DFT results

r²SCAN gives the (01-12) surface of Tl6TeO6 (No. 148) (terminated by TlO over Tl, from the bulk band edges) a surface electron affinity of 2.71 eV.
r²SCAN gives BaAu4Al4 (No. 87) a shear elastic modulus of 38.9 GPa, a Young's modulus of 102 GPa, a transverse contraction ratio of 0.31, a ρ of 9.03 g/cc, a bulk modulus B of 89.4 GPa and a universal elastic anisotropy (A_U) of 0.96.
r²SCAN predicts that Cs3RbSn4Sb4 (Cm) has an effective mass of electrons of 0.16 m0.
r²SCAN predicts that the (0001) surface of Sc3MgAu4 (No. 166) has an E_vac − E_F of 3.88 eV.
HSE06 + spin-orbit coupling predicts that p-type carriers in SrNb8O14 (No. 55) has a 300 K Seebeck coefficient when doped to 1e+18 carriers per cubic centimeter of 747 uV/K, a 300 K Seebeck coefficient when doped to 1e+19 carriers per cubic centimeter of 549 uV/K, a 300 K Seebeck coefficient when doped to 1e+20 carriers per cubic centimeter of 351 uV/K and a 300 K Seebeck coefficient when doped to 1e+21 carriers per cubic centimeter of 156 uV/K.
r2SCAN with HSE06 band edges gives a tantalum atom occupying a zirconium lattice site (Ta_Zr) in Zr(PO4)F (No. 15) a 0–0 transition energy for hole capture starting from charge state 0 of 4.57 eV, a structural relaxation energy after a defect of charge 0 captures a hole of 1.21 eV, a ⟨ħω⟩ (h⁺ capture, initial q = 0) of 104 meV, a Huang–Rhys factor S (lower bound, hole capture, q = 0) of 11.6, a classical barrier for nonradiative hole capture in charge state 0 of 2.33 eV and an emission maximum assuming radiative hole capture by a center of charge 0 of 3.36 eV.
LAK gives SrLaAgSn (F-43m) a heat of formation of -0.54 eV/atom.
PBEsol gives InGaAl3As5 (No. 44) a longitudinal wave velocity of the polycrystalline aggregate of 5.121 km/s, a v_t (polycrystal) of 2.872 km/s and a Debye temperature from elastic constants of 330.8 K.